Simulation summary

BeCd₂O₃ in Cmc2₁, orthorhombic, vanadium dopant on a Cd site, at the defect's most favorable μ limit | r²SCAN with HSE06 band edges (remark: further charges may be stable) | formation energy (E_F = E_g/2): -1.97 eV
Y2Mo4O15 in P21/c, Cl on O's site, site 4e at 0.28 0.65 0.08, in the growth that favours it most | r²SCAN with HSE06 band edges (remark: further charges may be stable) | formation energy (E_F = E_g/2): 0.83 eV
fibrous red elemental phosphorus, H interstitial defect, at the defect's most favorable μ limit | r²SCAN+rVV10 with HSE06 band edges | formation energy (E_F = E_g/2): 1.20 eV
Cu₂SrGeSe₄ in Ama2, orthorhombic, Sr monovacancy, at the defect's most favorable μ limit | r²SCAN with HSE06 band edges (remark: further charges may be stable) | formation energy (E_F = E_g/2): 0.78 eV
stannite GaZn₂CuS₄, F dopant on a S site, at the defect's most favorable μ limit | r²SCAN with HSE06 band edges | formation energy (E_F = E_g/2): 1.58 eV
Ba₈Al₁₀O₄₁B₁₂ in P1̄, triclinic, K dopant on a Ba site, 2i site at (0.28, 0.45, 0.86), under the growth conditions most favorable for the defect | r²SCAN with HSE06 band edges (remark: further charges may be stable) | formation energy (E_F = E_g/2): -0.16 eV
CuAgGeSe₃ in Cc, monoclinic, Cu antisite on the Ag site, at the defect's most favorable μ limit | r²SCAN with HSE06 band edges | formation energy (E_F = E_g/2): 0.07 eV
NiAs-type MgTe in P63/mmc, Co on Mg's site, in the growth that favours it most | r²SCAN+rVV10 with HSE06 band edges | formation energy (E_F = E_g/2): 0.92 eV
monoclinic aluminum orthoniobate, N dopant on an O site, 4i site at (0.27, 0, 0.17), under the growth conditions most favorable for the defect | r²SCAN with HSE06 band edges | formation energy (E_F = E_g/2): 2.34 eV
pyrope (Al₂Mg₃Si₃O₁₂), Mn dopant on a Mg site, at the defect's most favorable μ limit | r²SCAN with HSE06 band edges (remark: Its formation energy is below zero at every Fermi level, so either the crystal takes up this defect in bulk, or a competing phase that would limit it isn't listed) | formation energy (E_F = E_g/2): -0.20 eV
oldhamite (calcium monosulfide), H interstitial defect, at the defect's most favorable μ limit | r²SCAN with HSE06 band edges | formation energy (E_F = E_g/2): 1.94 eV
CsAsSe₂ in Pbca, orthorhombic, Cs self-interstitial, at the defect's most favorable μ limit | r²SCAN+rVV10 with HSE06 band edges (remark: further charges may be stable) | formation energy (E_F = E_g/2): 2.41 eV
CdAs₂ (cadmium diarsenide) in I4₁22, tetragonal, P dopant on an As site, at the defect's most favorable μ limit | r²SCAN+rVV10 with HSE06 band edges | formation energy (E_F = E_g/2): 0.10 eV
luzonite-type Ga₃InAs₄, Mg dopant on a Ga site, at the defect's most favorable μ limit | r²SCAN+rVV10 with HSE06 band edges | formation energy (E_F = E_g/2): 0.36 eV
Sr₃BaF₈ in Pm3̄m, cubic, F self-interstitial, at the defect's most favorable μ limit | r²SCAN with HSE06 band edges | formation energy (E_F = E_g/2): -1.20 eV
Sb2Se3 in C2/m, Br on Se's site, site 4i at 0.47 0 0.71, in the growth that favours it most | r²SCAN+rVV10 with HSE06 band edges | formation energy (E_F = E_g/2): 0.29 eV
MgGeP₂ (magnesium germanium diphosphide) in I4̄2d, tetragonal, Mg antisite on the Ge site, at the defect's most favorable μ limit | r²SCAN with HSE06 band edges (remark: further charges may be stable) | formation energy (E_F = E_g/2): 1.75 eV
tetradymite Bi₂Te₂S, S monovacancy, at the defect's most favorable μ limit | r²SCAN+rVV10 with HSE06 band edges (remark: further charges may be stable) | formation energy (E_F = E_g/2): 0.88 eV
Ca₅B₃O₉F in Cm, monoclinic, O antisite on the F site, at the defect's most favorable μ limit | r²SCAN with HSE06 band edges (remark: further charges may be stable) | formation energy (E_F = E_g/2): -0.37 eV
CdCu₂SiSe₃S in Cm, monoclinic, vanadium dopant on a Cu site, at the defect's most favorable μ limit | r²SCAN with HSE06 band edges | formation energy (E_F = E_g/2): 2.06 eV
ZnGa₂O₄ (zinc gallium oxide) in Imma, orthorhombic, Ga monovacancy, 4e position (0, 0.25, 0.63), grown under conditions most conducive to this defect | r²SCAN with HSE06 band edges | formation energy (E_F = E_g/2): 4.70 eV
DyNbO₄ (dysprosium orthoniobate) in I4₁/a, tetragonal, Dy self-interstitial, at the defect's most favorable μ limit | r²SCAN with HSE06 band edges | formation energy (E_F = E_g/2): 2.57 eV
P₂S₇ in P2₁/c, monoclinic, As dopant on a S site, 4e position (0.4, 0.74, 0.66), grown under conditions most conducive to this defect | r²SCAN+rVV10 with HSE06 band edges | formation energy (E_F = E_g/2): 1.55 eV
CdMg₄S₅ in I4̄m2, tetragonal, Mg monovacancy, 4e position (0, 0, 0.4), grown under conditions most conducive to this defect | r²SCAN with HSE06 band edges (remark: further charges may be stable) | formation energy (E_F = E_g/2): 2.03 eV